Computed values

- A7 Sb: r2SCAN+rVV10 per-axis rms displacement of Sb atoms from equilibrium at 298 K 0.106 Å